DFT results

According to r²SCAN+rVV10, In2AlSb3 in I-4m2, #119 has an isochoric molar heat capacity at 50 K of 60.6 J/(mol K), an isochoric molar heat capacity at 100 K of 104.4 J/(mol K), an isochoric molar heat capacity at 200 K of 133.8 J/(mol K), an isochoric molar heat capacity at 298 K of 142.2 J/(mol K), an isochoric molar heat capacity at 600 K of 147.6 J/(mol K) and an isochoric molar heat capacity at 1000 K of 148.8 J/(mol K).
According to r2SCAN meta-GGA, Nb4N5 in I4/m, #87 has an isochoric molar heat capacity at 50 K of 22.5 J/(mol K), an isochoric molar heat capacity at 100 K of 65.7 J/(mol K), an isochoric molar heat capacity at 200 K of 129.6 J/(mol K), an isochoric molar heat capacity at 298 K of 167.4 J/(mol K), an isochoric molar heat capacity at 600 K of 207.0 J/(mol K) and an isochoric molar heat capacity at 1000 K of 217.8 J/(mol K).
At the r2SCAN meta-GGA level, MnRh2Te2Se2 in C2/m shows an isochoric molar heat capacity at 50 K of 58.1 J/(mol K), an isochoric molar heat capacity at 100 K of 121.8 J/(mol K), an isochoric molar heat capacity at 200 K of 158.2 J/(mol K), an isochoric molar heat capacity at 298 K of 166.6 J/(mol K), an isochoric molar heat capacity at 600 K of 172.9 J/(mol K) and an isochoric molar heat capacity at 1000 K of 173.6 J/(mol K).
At the r²SCAN+rVV10 level, MgSn3Se4 in R-3m, #166 shows an isochoric molar heat capacity at 50 K of 105.6 J/(mol K), an isochoric molar heat capacity at 100 K of 164.0 J/(mol K), an isochoric molar heat capacity at 200 K of 189.6 J/(mol K), an isochoric molar heat capacity at 298 K of 195.2 J/(mol K), an isochoric molar heat capacity at 600 K of 198.4 J/(mol K) and an isochoric molar heat capacity at 1000 K of 199.2 J/(mol K).
According to r2SCAN meta-GGA, HfGa2 in I41/amd, #141 has an isochoric molar heat capacity at 50 K of 24.9 J/(mol K), an isochoric molar heat capacity at 100 K of 52.5 J/(mol K), an isochoric molar heat capacity at 200 K of 67.8 J/(mol K), an isochoric molar heat capacity at 298 K of 71.7 J/(mol K), an isochoric molar heat capacity at 600 K of 74.1 J/(mol K) and an isochoric molar heat capacity at 1000 K of 74.4 J/(mol K).
At the r2SCAN meta-GGA level, double perovskite NaLa2RuO6 shows an isochoric molar heat capacity at 50 K of 37 J/(mol K), an isochoric molar heat capacity at 100 K of 91 J/(mol K), an isochoric molar heat capacity at 200 K of 166 J/(mol K), an isochoric molar heat capacity at 298 K of 202 J/(mol K), an isochoric molar heat capacity at 600 K of 235 J/(mol K) and an isochoric molar heat capacity at 1000 K of 244 J/(mol K).
According to r2SCAN meta-GGA, Sr3Ge2O7 in I4/mmm, #139 has an isochoric molar heat capacity at 50 K of 31 J/(mol K), an isochoric molar heat capacity at 100 K of 103 J/(mol K), an isochoric molar heat capacity at 200 K of 197 J/(mol K), an isochoric molar heat capacity at 298 K of 240 J/(mol K), an isochoric molar heat capacity at 600 K of 282 J/(mol K) and an isochoric molar heat capacity at 1000 K of 293 J/(mol K).
At the r2SCAN meta-GGA level, BaBi2Mo4O16 in C2/c shows an isochoric molar heat capacity at 50 K of 117 J/(mol K), an isochoric molar heat capacity at 100 K of 235 J/(mol K), an isochoric molar heat capacity at 200 K of 368 J/(mol K), an isochoric molar heat capacity at 298 K of 439 J/(mol K), an isochoric molar heat capacity at 600 K of 527 J/(mol K) and an isochoric molar heat capacity at 1000 K of 554 J/(mol K).